DFT results

According to HISS, the CaNi2P4(010) surface (space group No. 70) (11.5 Å slab) has a WF of 3.97 eV.
According to HSE, ZnTe (+1.12% shear, axes [110] and [001]) has a calculated band gap of 2.11 eV. In experiments on unstrained ZnTe (cubic, F-43m), the band gap is 2.25 eV (300 K).
According to isotropic Eliashberg theory in r2SCAN, Lu3SeS2 (space group No. 164) has a superconducting critical temperature Tc (isotropic Migdal–Eliashberg, r2SCAN) of 5.6 K.
At the r²SCAN level, the (11-20) surface of BaIr2In9 (space group P6/mmm) (ending in half a plane of In over 2 In and BaIr2In3) shows an outward displacement of the outermost In atoms relative to the slab centre of -0.09 Å.
According to r²SCAN, CaAg2Au2 (space group I4/mmm) has an ε2 at 3 eV excluding the intraband (Drude) term of 4.8 and an ε2 at 5 eV excluding the intraband (Drude) term of 4.9.
At the r²SCAN level, La2Pd3As (space group No. 69) shows an ε1 at 633 nm of 2.6 and an ε″(633 nm) of 16.
According to r²SCAN, KBeScSe3 (space group No. 63) has an average Bader volume of K of 21.6 Å^3, an average Bader volume of Be of 2.5 Å^3, an average Bader volume of Sc of 10.5 Å^3 and an average Bader volume of Se of 36.9 Å^3.
According to HSE, GeO2 (space group No. 33) has a lowest Γ-point phonon frequency excluding acoustic modes (imaginary reported as negative) of 88.16 1/cm.
At the r2SCAN + SOC level, conduction electrons in BeAs2 (space group No. 15) (remark: The undoped crystal's own electrons and holes change the coefficient by 10 μV/K or more up to 10¹⁸ per cm³ at 600 K and up to 10¹⁹ at 900 K, and the second set's often at heavier doping and lower temperature too. Those values hang on the gap, and on giving electrons and holes the same relaxation time. r2SCAN usually makes a gap too narrow. HSE06 gives these bands a gap of 0.92 eV) shows a (S²σ/τ)_max at T = 300 K of 14 ×10¹⁰ W/(m K² s), a (S²σ/τ)_max at T = 600 K of 39 ×10¹⁰ W/(m K² s) and a (S²σ/τ)_max at T = 900 K of 66 ×10¹⁰ W/(m K² s).
According to r²SCAN, CaLaAu10 (space group Pmmm) has an EFG tensor eigenvalue Vzz for Ca of 2.94 ×10²¹ V/m², a ηQ(Ca) of 0.06, an absolute value of the nuclear quadrupole coupling constant of calcium of 2.90 MHz, a highest Ca NQR frequency of 0.621 MHz, an EFG tensor eigenvalue Vzz for La of 10.9 ×10²¹ V/m² and a ηQ(La) of 0.11.
At the r²SCAN level, HfZrPt (space group No. 69) shows a dNN(Pt–Pt) of 2.73 Å, a dNN(Hf–Pt) of 2.79 Å and a dNN(Zr–Pt) of 2.91 Å.
According to r2SCAN+rVV10, C14H22N2NiO4S4 (space group No. 2) has an average Bader volume of N of 10.3 Å^3, an average Bader volume of H of 5.7 Å^3, an average Bader volume of Ni of 12.3 Å^3, an average Bader volume of C of 7.7 Å^3, an average Bader volume of O of 17.8 Å^3 and an average Bader volume of S of 26.8 Å^3.